Computed values

We ran WC on a Ge-for-As substitution in ordered In0.75Al0.25As0.25Sb0.75 in Amm2, #38 (1 in 4) (remark: doubtful: it includes the strain energy of another functional's geometry) and found that its ΔE_sub is 0.96 eV. We ran HSE06 on an Al-for-Sn substitution in Cr3Si-type Mo3Sn (1 in 8) and found that its ΔE_sub is -1.28 eV. We ran r2SCAN on a Mn-for-Ru substitution in MgRu2Ge2 in I4/mmm, #139 (1 in 10) and found that its ΔE_sub is 0.49 eV. When a W-for-Bi substitution in Ag2SnBiTe4 in P2/m, #10 (1 in 4) is calculated with PBEsol (remark: doubtful: a missing or small moment may come from starting with too little spin, or none), the ΔE_sub is 2.25 eV. When a Zn-for-Cu substitution (site 2 of 3) in Pd4AuCu3 in P4/mmm, #123 (1 in 12) is calculated with vdW-DF-C09 (remark: doubtful: it includes the strain energy of another functional's geometry), the ΔE_sub is -1.15 eV. When a Sn-for-Sb substitution (site 1 of 2) in Ca8BiSb5 in I-4, #82 (1 in 10) is calculated with optB86b-vdW (remark: doubtful: it includes the strain energy of another functional's geometry), the ΔE_sub is 1.17 eV. We ran SevenNet-l3i5 (machine-learned potential) on a Mg-for-Bi substitution in a sheet of Bi2In2Sb2Te9 (1 in 4) and found that its ΔE_sub is -0.87 eV. When Sn substituting for Sc (site 4 of 4) in YSc4AlN6 in Pm (1 in 16) is calculated with r2SCAN, the ΔE_sub is 5.26 eV. When a Sn-for-Al substitution in Zr5AlPb2 in C2/c, #15 (1 in 4) is calculated with HSE06, the ΔE_sub is -0.38 eV. When a Pb-for-Ag substitution in orthorhombic silver aluminate (1 in 8) is calculated with GAM (remark: doubtful: it includes the strain energy of another functional's geometry), the ΔE_sub is -0.14 eV. We ran r2SCAN+SOC on a Mo-for-vanadium substitution in A15 V3Pd (1 in 24) (remark: doubtful: it includes the strain energy of another functional's geometry) and found that its ΔE_sub is 0.36 eV. When Mg substituting for Ni in NiSi2 in Fm-3m (1 in 16) is calculated with LDA (remark: doubtful: it includes the strain energy of another functional's geometry), the ΔE_sub is 4.35 eV. When a Sn-for-Si substitution (site 1 of 3) in Fe4TiSi3 in P4/mmm, #123 (1 in 12) is calculated with r2SCAN+rVV10, the ΔE_sub is 3.04 eV. We ran HSE06 on a Pd-for-Ti substitution in 1T-titanium disulfide in P-3m1, #164 (1 in 9) (remark: doubtful: it includes the strain energy of another functional's geometry) and found that its ΔE_sub is 4.14 eV. We ran PBEsol on a Pd-for-Pt substitution in LaPt4Ag in F-43m, #216 (1 in 16) and found that its ΔE_sub is 0.22 eV. When an As-for-Si substitution (next to 3 Pd, 1 Si and 5 Ti) in Ti2PdSi2 in C2/m, #12 (1 in 12) is calculated with HSE06, the ΔE_sub is 0.44 eV. We ran HSE06 on Te substituting for S (next to 2 Hf) in Sr2HfS4 in Pbam (1 in 16) (remark: doubtful: it includes the strain energy of another functional's geometry) and found that its ΔE_sub is 1.06 eV. When a Re-for-vanadium substitution in A15 V3Sn in Pm-3n, #223 (1 in 24) is calculated with PBEsol, the ΔE_sub is -0.26 eV. We ran r2SCAN on a Sn-for-Ru substitution in RuCuO4 in Pnc2, #30 (1 in 4) (remark: doubtful: a missing or small moment may come from starting with too little spin, or none) and found that its ΔE_sub is -0.51 eV. When a substitutional Fe atom in niobium (Nb) in Im-3m, #229 (1 in 32) is calculated with HSE06 (remark: doubtful: it includes the strain energy of another functional's geometry), the ΔE_sub is 1.26 eV. We ran SevenNet-l3i5 (machine-learned potential) on a Br-for-Se substitution (3-fold site) in Sb3Se4 in R-3m, #166 (1 in 16) (remark: doubtful: it includes the strain energy of another functional's geometry) and found that its ΔE_sub is 0.10 eV.